We ran PET-OMat-S (machine-learned potential) on orthorhombic MgZnHgTe3 in Imm2, no. 44 and found that its cell volume V is 402.6 Å³ and its number of atoms in the cell is 12.
When c-BAs is calculated with AFQMC, the cell volume V is 109.1 Å³, the number of formula units Z is 4 and the volume per atom is 13.64 Å³.
When HfGa in Pnma is calculated with GGA-PBEsol, the cell volume V is 145.0 Å³ and the number of formula units Z is 4.
We ran r²SCAN on trigonal ScInW2O8 in P-3m1, no. 164 and found that its cell volume V is 216.4 Å³ and its number of atoms in the cell is 12.
When SnSi2 in P3m1 is calculated with GGA-PBE, the cell volume V is 151.8 Å³ and the number of formula units Z is 2.
When cubic YbTe in Fm-3m, no. 225 is calculated with GGA-PBE, the cell volume V (8 atoms) is 250.2 Å³.
When triclinic Ag5PdAl in P1, no. 1 is calculated with EAM (force field), the cell volume V is 115.7 Å³ and the number of formula units Z is 1.
When rhombohedral FrNa2Ag3Sb2 in R-3m, no. 166 is calculated with HSE, the cell volume V (hexagonal axes, 24 atoms) is 776.6 Å³.
When tetragonal Ni6SbTe2 in I4mm, no. 107 is calculated with r²SCAN+rVV10, the cell volume V (Z = 2) is 268.9 Å³.
When tetragonal LiBaMgGaSiN4 in I-4, no. 82 is calculated with r²SCAN, the cell volume V (Z = 8) is 905.0 Å³.
When trigonal CuNi2In2 in P-3m1, no. 164 is calculated with GGA-PBEsol, the cell volume V is 77.53 Å³ and the number of atoms in the cell is 5.
We ran r²SCAN on Na2NpS3 in C2/m and found that its cell volume V (24 atoms) is 554.9 Å³.
We ran r²SCAN on SrSiOS2 in Cm and found that its cell volume V (Z = 6) is 728.7 Å³.
We ran SevenNet-l3i5+D3(BJ) (machine-learned potential) on InAlGa2As3Sb in Cm and found that its cell volume V (16 atoms) is 414.4 Å³.
When alpha-Ti in P63/mmc, no. 194 is calculated with RPBE, the cell volume V (2 atoms) is 35.79 Å³.
We ran HSE on monoclinic ScInAl2N4 in C2/m, no. 12 and found that its cell volume V is 160.6 Å³, its number of formula units Z is 2 and its volume per atom is 10.04 Å³.